According to DFT (r2SCAN), La5B2O2N4 (C2/m) has a bare plasma frequency ωpl of 2.68 eV, an rms electron group velocity at EF of 4.38 ×10⁵ m/s, a bulk resistivity × electron mean free path of 31.2 ×10⁻¹⁶ Ω m², a minimum plasma frequency of 1.85 eV, a max. plasma freq. of 3.51 eV and a ρλ along the most favorable axis of 19.4 ×10⁻¹⁶ Ω m².
At the DFT (r2SCAN) level, intermetallic Y3Pt2Au (P4/mmm, No. 123) shows a bare plasma frequency ωpl of 5.58 eV, an rms electron group velocity at EF of 6.82 ×10⁵ m/s, a bulk resistivity × electron mean free path of 11.3 ×10⁻¹⁶ Ω m², a minimum plasma frequency of 4.87 eV, a max. plasma freq. of 5.90 eV and a ρλ along the most favorable axis of 10.3 ×10⁻¹⁶ Ω m².
According to DFT (r2SCAN), the yttrium palladium silicide Y3Pd5Si (Imma, No. 74) has a bare plasma frequency ωpl of 2.90 eV, an rms electron group velocity at EF of 3.91 ×10⁵ m/s, a bulk resistivity × electron mean free path of 24.7 ×10⁻¹⁶ Ω m², a minimum plasma frequency of 2.29 eV, a max. plasma freq. of 3.65 eV and a ρλ along the most favorable axis of 16.2 ×10⁻¹⁶ Ω m².
According to DFT (r2SCAN), the potassium magnesium fluoride K4MgF5 (I4/m, No. 87) has a bare plasma frequency ωpl of 1.55 eV, an rms electron group velocity at EF of 4.00 ×10⁵ m/s, a bulk resistivity × electron mean free path of 87.4 ×10⁻¹⁶ Ω m², a minimum plasma frequency of 0.73 eV, a max. plasma freq. of 2.48 eV and a ρλ along the most favorable axis of 37.4 ×10⁻¹⁶ Ω m².
At the DFT (r2SCAN) level, BaRh2Ga (R-3m) shows a bare plasma frequency ωpl of 3.78 eV, an rms electron group velocity at EF of 4.05 ×10⁵ m/s, a bulk resistivity × electron mean free path of 16.6 ×10⁻¹⁶ Ω m², a minimum plasma frequency of 1.70 eV, a max. plasma freq. of 4.47 eV and a ρλ along the most favorable axis of 12.0 ×10⁻¹⁶ Ω m².
According to DFT (r2SCAN), As1 Ca1 Co2 P1 (I4mm, No. 107) has a bare plasma frequency ωpl of 4.25 eV, an rms electron group velocity at EF of 4.89 ×10⁵ m/s, a bulk resistivity × electron mean free path of 14.1 ×10⁻¹⁶ Ω m², a minimum plasma frequency of 4.01 eV, a max. plasma freq. of 4.69 eV and a ρλ along the most favorable axis of 12.6 ×10⁻¹⁶ Ω m².
According to DFT (r2SCAN), intermetallic Pt5GaSn (P4/mmm, No. 123) has a bare plasma frequency ωpl of 4.44 eV, an rms electron group velocity at EF of 5.22 ×10⁵ m/s, a bulk resistivity × electron mean free path of 14.9 ×10⁻¹⁶ Ω m², a minimum plasma frequency of 4.18 eV, a max. plasma freq. of 4.57 eV and a ρλ along the most favorable axis of 14.6 ×10⁻¹⁶ Ω m².
At the DFT (r2SCAN) level, intermetallic Ti3Co2Ga (P4/mmm, No. 123) shows a bare plasma frequency ωpl of 2.66 eV, an rms electron group velocity at EF of 2.57 ×10⁵ m/s, a bulk resistivity × electron mean free path of 19.3 ×10⁻¹⁶ Ω m², a minimum plasma frequency of 2.53 eV, a max. plasma freq. of 2.73 eV and a ρλ along the most favorable axis of 19.1 ×10⁻¹⁶ Ω m².